{"compound": "β-Si₃N₄", "space_group": "P6₃/m", "system": "B–P defect pair (B_Si–P_Si)", "method": "hybrid DFT (HSE06)", "trap level E_t − E_v (+/0) [eV]": 0.31, "donor ionization energy (+/0) [eV]": 5.47, "trap level E_t − E_v (0/2−) [eV]": 4.43, "trap depth E_c − E_t (0/2−) [eV]": 1.35}